| Formula | Space group | Theory | Result |
|---|---|---|---|
| Bi4In3Ba2 | No. 64 | r2SCAN+rVV10 | cell volume 1202 Å³; number of atoms in the cell 36 |
| CsSnCl3 | Pnma | DFT-r2SCAN | volume of the unit cell 650.7 Å³; number of atoms in the cell 20; volume per atom 32.54 Å³ |
| CdCoRhTi | No. 216 | DFT-PBEsol | unit cell volume 226.4 Å³; number of formula units Z 4; volume per atom 14.15 Å³ |
| WAlSr2O6 | No. 225 | DFT-r2SCAN | volume of the conventional unit cell (Z = 4) 464.4 Å³ |
| MoNCl | No. 59 | DFT-r2SCAN | cell volume (6 atoms) 103.9 Å³ |
| Nb3Pt2Al7 | Fmmm | PET-OMat-S (machine-learned potential) | conventional cell volume (Z = 4) 775.9 Å³; volume per atom 16.16 Å³ |
| CdAsS2Br | No. 12 | AM05 | cell volume 470.0 Å³; number of formula units Z 4 |
| MoB4 | P63/mmc | DFT-r2SCAN | unit cell volume 82.30 Å³; number of atoms in the cell 10 |
| ordered Ba0.875Ca0.125GeO3 | No. 1 | DFT-HSE06 | unit-cell volume (40 atoms) 673.6 Å³ |
| VNbMoSi6 | No. 3 | DFT-PBE | cell volume 123.5 Å³; number of atoms in the cell 9; volume per atom 13.72 Å³ |
| δ-tungsten mononitride | - | PBEsol+SOC | cell volume V (Z = 1) 20.09 Å³ |
| Hg7S6Se | No. 160 | Stillinger-Weber (force field) | cell volume V (hexagonal axes, 42 atoms) 1072 Å³ |
| NbTi2N3 | No. 71 | PET-OMat-S (machine-learned potential) | conventional cell volume 121.3 Å³; number of formula units Z 2 |
| Ir6CoRu | No. 123 | DFT-PBEsol | unit-cell volume (Z = 1) 108.2 Å³; volume per atom 13.53 Å³ |
| Al3In4P6Sb | No. 8 | DFT (LDA) | unit-cell volume 659.0 Å³; number of atoms in the cell 28; volume per atom 23.54 Å³ |
| Ru4NbTaTi2 | No. 123 | PET-OMat-S (machine-learned potential) | unit cell volume 122.7 Å³; number of formula units Z 1 |